First-principles data

r2SCAN gives Cu4Li5P6 (Immm) a lightness in the CIE L*a*b* color space of 56, a CIE a* of -1, a b* coordinate in CIELAB colour space of -12 and a metric chroma C*ab of 12.
r²SCAN on a learned potential's paths gives Al hopping between interstitial positions in Al13Os4 (C2/m) (path: the easiest) a barrier height for migration of 0.34 eV.
r²SCAN with HSE06 band edges gives Re on the Si site in sinoite (Si2ON2) a number of unpaired electrons per defect of charge +2 of 1, a number of unpaired electrons per defect of charge +1 of 2, a number of unpaired electrons per defect of charge 0 of 1, a number of unpaired electrons per defect of charge -1 of 0.00, a number of unpaired electrons per defect of charge -2 of 1 and a number of unpaired electrons per defect of charge -3 of 0.00.
r2SCAN gives AlNb3C (Cmcm) a worst-axis resistivity scaling figure of merit ρ0 × λ of 45.9 ×10⁻¹⁶ Ω m².
PBEsol predicts that HgCu2SiSe2Te2 (C2) has a G_Hill of 23.77 GPa, a Hill Young's modulus EH of 63.18 GPa, a Poisson's ratio (Voigt–Reuss–Hill average) of 0.329, a longitudinal acoustic velocity (polycrystalline average) of 3.792 km/s, a S-wave velocity of the polycrystalline material of 1.913 km/s and a θD from the mean sound velocity of 219.7 K.
r2SCAN gives BaKPO4 (Pnma) an electron effective mass for density of states calculations of 0.49 m_e, a 300 K effective density of conduction-band states NC of 8.6e+18 cm^-3, a ΔE to next CB of 0.87 eV, a hole effective mass of 5.5 m_e, an effective hole mass for density of states calculations of 9.5 m_e and a Nv at 300 K of 7.3e+20 cm^-3.
r²SCAN+rVV10 with HSE06 band edges predicts that a vacant Te site in tetradymite (Bi2Te2S) (R-3m) (at the chemical potential limit most favorable to the defect) (remark: further charges may be stable) has a defect formation enthalpy with the Fermi energy at midgap of 0.93 eV.
r²SCAN+rVV10 gives PON3H6 (P21/c) a 3p orbital population per P atom (occupied states) of 1.3, a VBM-referenced center of mass of the occupied P 3p partial DOS of -5.64 eV, a 2p orbital population per O atom (occupied states) of 5.0, a VBM-referenced center of mass of the occupied O 2p partial DOS of -2.38 eV, a 2p orbital population per N atom (occupied states) of 4.4 and a VBM-referenced center of mass of the occupied N 2p partial DOS of -4.08 eV.
r²SCAN+rVV10 gives C34H42Si4 (P-1) an energy above the ground-state hull of 175 meV atom⁻¹, a cohesive energy per atom of 4.77 eV atom⁻¹ and a density of 1.14 g/cc.
r2SCAN gives Ga2AuAgBa (Imm2) (remark: metallic, and in good metals electrons carry most of the heat) an electronic thermal conductivity from the Wiedemann–Franz law at 300 K of 24 W m-1 K-1, a bulk modulus divided by modulus of rigidity of 2.99, a longitudinal elastic wave velocity (vl) of 3.29 km/s, a transverse sound velocity of 1.58 km/s, an average elastic wave velocity vm of 1.78 km/s, a Debye temperature (ΘD) of 186 K and a minimum lattice thermal conductivity κ_min of 0.44 W m-1 K-1.
r²SCAN+rVV10 with HSE06 band edges gives Pmc21 InGaN2(100) [wurtzite (11-20)] on Pnma LaYO3(110) a ΔEv (InGaN2 relative to LaYO3) of 1.45 eV and a ΔEc (InGaN2 relative to LaYO3) of -3.31 eV.
r2SCAN predicts that MgCN2 (R-3m) has a conduction-band Fröhlich electron–phonon coupling constant of 2.76, a polaronic binding energy of a conduction electron of 204 meV, an electron polaron effective mass of 1.8 m_e, a valence-band Fröhlich constant of 3.45, a hole polaron stabilization energy of 257 meV and a hole-polaron mass m_pol of 3.8 m_e.
r2SCAN gives Ni5AlSe8 (F-43m) a NN Ni–Se separation of 2.35 Å and a NN Al–Se separation of 2.39 Å.
r2SCAN gives Sc4In5Al2 (P2/m) a calculated band-gap energy of 0.00 eV.
HSE12s gives GaFrTe2 (P63/mmc) a calculated smallest valence-to-conduction band gap at the same k-point of 0.676 eV.
r2SCAN predicts that Ca3Al2Ge3O12 (Ia-3d) (at 300 K) has an isotopically pure κph of 11 W m-1 K-1, a CV of 2.68 MJ/(m³ K), an anharmonic phonon line width in % of frequency (heat-capacity-weighted average) of 1.1 and a cubic anharmonicity of the forces at classical thermal amplitudes as a percentage of the harmonic term of 14.